When a (101) slab of Mg2Si2AsP3 [C2, #5] is calculated with r2SCAN meta-GGA, the E_surf is 0.87 J/m2. When FeAsP [P2_1/c, #14] (at a temperature of 600 K) is calculated with r2SCAN meta-GGA, the phonon frequency below which 50% of the heat is carried for a grain size of 100 nm is 131 cm^-1 and the phonon frequency below which 90% of the heat is carried for a grain size of 100 nm is 264 cm^-1. When intermetallic SrPdCu [Imma, #74] is calculated with r2SCAN meta-GGA, the density is 7.35 g/cm3, the energy above the convex hull of competing phases is 45 meV/atom, the cohesion energy is 3.62 eV/atom and the DOS at EF is 0.25 per eV per atom. We ran r2SCAN + SOC on electron transport in NaBS2 [R-3c, #167] and found that its (S²σ/τ)_max at T = 300 K is 19 ×10¹⁰ W/(m K² s), its (S²σ/τ)_max at T = 600 K is 23 ×10¹⁰ W/(m K² s) and its (S²σ/τ)_max at T = 900 K is 25 ×10¹⁰ W/(m K² s). We ran r2SCAN + SOC on intermetallic FeCo [Cm, #8] and found that its magnetic anisotropy constant K is 0.28 MJ/m³, its E_MAE is 0.020 meV per magnetic atom, its μ₀H_a is 0.30 T, its magnetic hardness parameter κ is 0.25, its BH_max limit is 496 kJ/m³ and its total spin magnetisation (μ₀M_spin) is 2.40 T. Measurements on Fe0.5Co0.5 (alloy) find a magnetic anisotropy constant of -0.0068 MJ/m³ (293 K, K1). Measurements on FeCo (phase not stated) find a saturation magnetisation of 2.45 T (Permendur, nominal 50% Co). When magnesium nickel iridium boride (MgNiIr2B) [P4/mmm, #123] is calculated with r2SCAN meta-GGA, the interband ε2 at 0.5 eV is 36, the interband ε2 at 0.75 eV is 37, the interband ε2 at 1 eV is 29, the interband ε2 at 1.25 eV is 27, the interband ε2 at 1.5 eV is 28 and the interband ε2 at 2 eV is 17. When intermetallic Sc6VBi2 [P-62m, #189] is calculated with r2SCAN meta-GGA, the volume dependence of the magnetic moment, ∂ln m/∂ln V is 1.12 and the modulus of hydrostatic compression is 65.5 GPa. We ran r2SCAN meta-GGA on CrB-type NiB and found that its elastic tensor component C44 is 119 GPa, its elastic tensor component C55 is 127 GPa and its elastic tensor component C66 is 139 GPa. When SrBiF7 [P21/m] (at 300 K) is calculated with r2SCAN meta-GGA, the a-axis lattice thermal conductivity is 0.76 W/(m·K), the b-direction phonon thermal conductivity kph is 0.79 W/(m·K) and the lattice thermal conductivity κl in the c direction is 0.94 W/(m·K). When barium nickel gold nitride (Ba2NiAuN) [P4/mmm, #123] is calculated with r2SCAN meta-GGA, the n(Ba 5p) per atom summed over filled states is 6.0, the EF-referenced center of mass of the occupied Ba 5p partial DOS is -13.99 eV, the n(Ni 3d) per atom summed over filled states is 8.7, the EF-referenced center of mass of the occupied Ni 3d partial DOS is -2.25 eV, the n(Au 5d) per atom summed over filled states is 9.8 and the EF-referenced center of mass of the occupied Au 5d partial DOS is -4.84 eV. When a dilute Hf impurity in manganese cobalt germanide (MnCoGe) [P3m1, #156] is calculated with r2SCAN meta-GGA (remark: it replaces Mn; with a chemical potential of -0.31 eV for the replaced atom), the ΔH_sol (elemental solute reference) is -0.84 eV. We ran r2SCAN meta-GGA on LuTiO3Cl [C2/m, #12] and found that its average volume of lutetium atoms by Bader partitioning is 12.4 Å^3, its average volume of titanium atoms by Bader partitioning is 7.0 Å^3, its average volume of oxygen atoms by Bader partitioning is 13.6 Å^3 and its average volume of chlorine atoms by Bader partitioning is 26.4 Å^3. When neptunium fluoride (NpF5) [I4/m, #87] is calculated with r2SCAN+rVV10, the electron effective mass mn* (density of states) is 38 m_0, the effective DOS Nc (T = 300 K) is 5.9e+21 cm⁻³, the separation between the lowest conduction band and the next one of the same spin is 0.12 eV, the DOS effective mass m*_DOS (holes) is 46 m_0, the effective density of states for holes at T = 300 K is 7.8e+21 cm⁻³ and the E(VB) − E(VB−1) in the spin channel of the valence-band maximum is 0.36 eV. When UCl3·6H2O [P2/c, #13] is calculated with r2SCAN+rVV10, the average on-site harmonic force constant for uranium is 224 N/m, the average on-site harmonic force constant for oxygen is 558 N/m, the average on-site harmonic force constant for hydrogen is 261 N/m and the average on-site harmonic force constant for chlorine is 49 N/m. We ran r2SCAN+U shifted to the HSE06 gap on manganese iron niobium oxide (MnFeNb4O12) [P2_1, #4] and found that its theoretical absorption onset relative to the band gap is 0.06 eV, its photon energy hν at the 10 per micron onset of direct absorption is 3.37 eV, its coefficient of direct absorption for 589 nm light is 0.00 per μm and its maximum theoretical PV efficiency for a 0.5-micrometer-thick absorber (direct absorption only) is 7.7 %. We ran r2SCAN meta-GGA on intermetallic Mg3Pd5Ag [P6_3/mcm, #193] and found that its main component Vzz of the EFG tensor at Mg is 0.40 ×10²¹ V/m², its quadrupole asymmetry parameter for magnesium is 0.77, its unsigned quadrupole coupling constant (QCC) of Mg is 1.91 MHz and its position of the highest-frequency peak in the magnesium NQR spectrum is 0.526 MHz.